compound & symmetry & system & functional & remark & result \\
\hline
orthorhombic MgSiN2 & Pna21 & interstitial Si & HSE06 & - & (+2/+1) double donor level above the valence band 3.23 eV; (+2/+1) double donor level below the conduction band 2.30 eV; (+1/0) donor level above the valence band 3.29 eV; (+1/0) donor level below the conduction band 2.24 eV \\
CdAlSbS & R3m & Al on Cd's site & HSE06 & - & (+1/0) donor level above the valence band 1.02 eV; (+1/0) donor level below the conduction band 0.02 eV \\
cubic Na₂PtH₆ & Fm3̄m & Ptᵢ & r²SCAN with HSE06 band edges & - & (+3/+2) triple donor level above the valence band 0.67 eV; (+3/+2) triple donor level below the conduction band 3.94 eV; (+2/+1) double donor level above the valence band 1.98 eV; (+2/+1) double donor level below the conduction band 2.63 eV; (+1/0) donor level above the valence band 2.64 eV; (+1/0) donor level below the conduction band 1.97 eV \\
monoclinic YIn₃S₆ & P2₁/m & Hᵢ & HSE06 & - & (+1/0) donor level above the valence band 1.98 eV; (+1/0) donor level below the conduction band 0.00 eV \\
ordered inverse spinel dizinc stannate & P4₁22 & V_O, 8d site (0.01, 0.26, 0.76) & r²SCAN with HSE06 band edges & further charges may be stable & (+2/+1) double donor level above the valence band 2.26 eV; (+2/+1) double donor level below the conduction band 1.00 eV; (+1/0) donor level above the valence band 2.32 eV; (+1/0) donor level below the conduction band 0.94 eV \\
monoclinic hafnium(IV) oxide & P2₁/c & Ba_Hf–Fᵢ & HSE06 & Ba_Hf–F_i can rearrange into a lower defect & (0/-1) acceptor level above the valence band 0.94 eV; (0/-1) acceptor level below the conduction band 4.75 eV; (-1/-3) transition level above the valence band 2.21 eV; (-1/-3) transition level below the conduction band 3.47 eV \\
cubic carbon & Fd3̄m & Ge_C–Cᵢ & r2SCAN & Ge_C–C_i(-2) may not be converged & (-1/-2) double acceptor level above the valence band 4.61 eV \\
FeOCl-type titanium nitride iodide & - & Tiᵢ & r²SCAN+rVV10 with HSE06 band edges & further charges may be stable & (+4/+3) transition level above the valence band 0.46 eV; (+4/+3) transition level below the conduction band 0.08 eV; (+3/+2) triple donor level above the valence band 0.50 eV; (+3/+2) triple donor level below the conduction band 0.05 eV; (+2/+1) double donor level above the valence band 0.52 eV; (+2/+1) double donor level below the conduction band 0.02 eV \\
RbTmP4O12 & P21/c & interstitial H & DD-RSH-CAM & 4f levels left out & (+1/-1) transition level above the valence band 6.40 eV; (+1/-1) transition level below the conduction band 3.89 eV \\
tetragonal SrMgSbF & P4/nmm & Li_Mg & r²SCAN with HSE06 band edges & - & (0/-1) acceptor level above the valence band 0.03 eV; (0/-1) acceptor level below the conduction band 1.65 eV \\
tetragonal Cu₂MgSnTe₄ & I4̄ & Mg_Cu, 2c lattice site at (0, 0.5, 0.25) in reduced coordinates & r²SCAN+rVV10 with HSE06 band edges & - & (+1/0) donor level above the valence band 0.69 eV; (+1/0) donor level below the conduction band 0.02 eV \\
rhombohedral magnesium orthotellurate & R3̄ & Sb_Te, Wyckoff position 3a (0, 0, 0) & HSE06 & further charges may be stable & (+1/0) donor level above the valence band 0.35 eV; (+1/0) donor level below the conduction band 4.75 eV; (0/-1) acceptor level above the valence band 0.80 eV; (0/-1) acceptor level below the conduction band 4.30 eV \\
α-quartz-type GaAsO4 & P3121 & Cr on Ga's site & r²SCAN with HSE06 band edges & - & (+3/+2) triple donor level above the valence band 0.26 eV; (+3/+2) triple donor level below the conduction band 5.14 eV; (+2/+1) double donor level above the valence band 1.04 eV; (+2/+1) double donor level below the conduction band 4.37 eV; (+1/0) donor level above the valence band 3.06 eV; (+1/0) donor level below the conduction band 2.35 eV \\